DFT results

Calculations on monoclinic iron thorium selenide (FeTh2Se5) (C2/c, #15) with r2SCAN meta-GGA yield a u_rms(Fe) along a at 298 K of 0.118 Å, a √⟨u_b²⟩ of Fe at 298 K of 0.116 Å, a Fe c-axis RMS displacement at 298 K of 0.118 Å, a u_rms(Th) along a at 298 K of 0.088 Å, a √⟨u_b²⟩ of Th at 298 K of 0.096 Å and a Th c-axis RMS displacement at 298 K of 0.084 Å. Calculations on monoclinic manganese vanadium selenide (Mn2VSe4) (C2/m, #12) with r2SCAN meta-GGA yield a u_rms(Mn) along a at 298 K of 0.100 Å, a √⟨u_b²⟩ of Mn at 298 K of 0.109 Å, a Mn c-axis RMS displacement at 298 K of 0.095 Å, a u_rms(V) along a at 298 K of 0.092 Å, a √⟨u_b²⟩ of V at 298 K of 0.094 Å and a V c-axis RMS displacement at 298 K of 0.101 Å. Calculations on tetragonal cesium copper titanium selenide (Cs2Cu2TiSe4) (P4_2/mcm, #132) with r2SCAN+rVV10 yield a Se c-axis RMS displacement at 298 K of 0.113 Å and a root mean square atomic displacement (Se, ⊥ c, 298 K) of 0.104 Å. Calculations on trigonal O6ScTeY (P-31c, #163) with r2SCAN meta-GGA yield an Y c-axis RMS displacement at 298 K of 0.063 Å, a root mean square atomic displacement (Y, ⊥ c, 298 K) of 0.072 Å, a Sc c-axis RMS displacement at 298 K of 0.089 Å, a root mean square atomic displacement (Sc, ⊥ c, 298 K) of 0.061 Å, a Te c-axis RMS displacement at 298 K of 0.061 Å and a root mean square atomic displacement (Te, ⊥ c, 298 K) of 0.053 Å. With r2SCAN meta-GGA, we obtain for hexagonal elpasolite Cs2NaAlF6 (R-3m) a Cs c-axis RMS displacement at 298 K of 0.127 Å, a root mean square atomic displacement (Cs, ⊥ c, 298 K) of 0.116 Å, a Na c-axis RMS displacement at 298 K of 0.107 Å, a root mean square atomic displacement (Na, ⊥ c, 298 K) of 0.118 Å, an Al c-axis RMS displacement at 298 K of 0.091 Å and a root mean square atomic displacement (Al, ⊥ c, 298 K) of 0.093 Å. Calculations on orthorhombic aluminum niobium oxide (AlNbO4) (Pbcn, #60) with r2SCAN meta-GGA yield a u_rms(Al) along a at 298 K of 0.065 Å, a √⟨u_b²⟩ of Al at 298 K of 0.058 Å, an Al c-axis RMS displacement at 298 K of 0.056 Å, a u_rms(Nb) along a at 298 K of 0.054 Å, a √⟨u_b²⟩ of Nb at 298 K of 0.054 Å and a Nb c-axis RMS displacement at 298 K of 0.060 Å. Calculations on orthorhombic Li-Ca-Bi compound LiCaBi (Pnma, #62) with r2SCAN+rVV10 yield a u_rms(Bi) along a at 298 K of 0.100 Å, a √⟨u_b²⟩ of Bi at 298 K of 0.091 Å and a Bi c-axis RMS displacement at 298 K of 0.105 Å. Calculations on Tl2Mg(SeO4)2·6H2O (P21/c) with r2SCAN meta-GGA yield a u_rms(O) along a at 298 K of 0.182 Å, a √⟨u_b²⟩ of O at 298 K of 0.175 Å and an O c-axis RMS displacement at 298 K of 0.177 Å.